Rb₂Te₃ [Pnma], Te-site Sb, Wyckoff 4c, x = 0.38, y = 0.25, z = 0.17
functional: r2SCAN+rVV10 with HSE06 band edges
number of unpaired electrons per defect of charge +1: 0.00
number of unpaired electrons per defect of charge 0: 1
number of unpaired electrons per defect of charge -1: 0.00

RbSbO3 [R-3], (0001) surface
functional: r2SCAN+rVV10
VBM depth below vacuum: 3.84 eV

Cu₃MgPd₂ [P4/mmm]
functional: DFT-r2SCAN
softest optical mode frequency at q = 0 (negative if unstable): 96.95 cm⁻¹

Cs2FeCrS4 [Fddd]
functional: r2SCAN+rVV10
absolute value of the nuclear quadrupole coupling constant of sulfur: 4.57 MHz
max. NQR freq. (S): 2.56 MHz

zinc thiogallate (ZnGa₂S₄) [P-42m], S antisite on the Ga site, under the most favorable growth conditions for the defect
functional: r2SCAN with HSE06 band edges
formation energy at the VBM for charge state -3: 9.29 eV

TiAgRbF₆ [P312]
functional: DFT-r2SCAN
energy above the ground-state hull: 33 meV per atom
cohesion energy: 4.55 eV per atom
density ρ: 3.50 g cm⁻³

Ga₃IrMg₃Ge₂ [P-62m]
functional: DFT-r2SCAN
NN Ir–Ga separation: 2.58 Å
NN Ga–Ge separation: 2.62 Å
NN Mg–Ir separation: 2.70 Å

ZnTi₆Sb [P-6m2]
functional: DFT-r2SCAN
mean Bader effective charge Q_B of Ti: 0.53 e
mean Bader effective charge Q_B of Zn: -1.22 e
mean Bader effective charge Q_B of Sb: -1.98 e